Calculated properties

crystal	space group	case	theory	result
TaNbSb2	C2/m	-	r2SCAN+rVV10	atomic volume 21.3 Å^3/atom
arsenene/BiClTe heterobilayer	-	-	r2SCAN+rVV10	areal binding energy 11.81 meV/Å^2; interlayer spacing 3.653 Å; dipole-induced potential step at the interface 0.052 eV
ordered Hf0.25Zr0.75O2	I-42m, No. 121	Nb_Zr, 4d site at (0, 0.5, 0.25)	r2SCAN with HSE06 band edges	free-to-bound emission linewidth at 300 K (hole capture in charge state 0) 0.64 eV
KLaTe2	R-3m, No. 166	Sb_Te	HSE06	charge-state transition level (0/-1) referenced to the VBM 0.82 eV; charge-state transition level (0/-1) under the CBM 1.38 eV
Ca2SiSe4	Pnma, No. 62	at T = 300 K	r2SCAN+rVV10	grain-interior phonon thermal conductivity parallel to a at 100 nm grain size 1.1 W/(m·K); κL along b in a single 100 nm grain 1.6 W/(m·K); κL ∥ c (within one 100 nm grain) 2.3 W/(m·K)
C14H14N2O5	P-1, No. 2	-	r2SCAN+rVV10	electron effective mass m* 6.50 m_0
film of NdOCl(001) on InSe(0001) [P-6m2]	-	-	r2SCAN+rVV10	work per unit area to separate the interface into two free surfaces 0.190 J m-2; shortest interatomic distance across the interface 3.48 Å; interfacial dipole shift 0.0226 eV
shandite-type Rh3Pb2Se2	-	-	r²SCAN	electron-phonon coupling parameter λep 0.48; partial λ of the lowest three phonon branches relative to λ_tot 27 %; superconducting critical temperature Tc 0.60 K; anisotropic superconducting transition temperature 0.71 K; McMillan Tc 0.69 K; Allen–Dynes Tc 0.71 K
ordered Fe3Al1.5In0.5Si3	P1, No. 1	-	MS2	calculated band-gap energy 0.52 eV
film of fcc Co(110) on trigonal GeO2(10-11)	-	-	r2SCAN+rVV10	shortest interatomic distance across the interface 1.97 Å; interfacial dipole shift -0.38 eV
Au8AgZn6	R-3, No. 148	-	r²SCAN	atomic volume 17.3 Å^3/atom
Y8C3N	R-3m, No. 166	-	r2SCAN+rVV10	d(log moment)/d(log volume) 1.62; bulk modulus −V(∂P/∂V) 68.7 GPa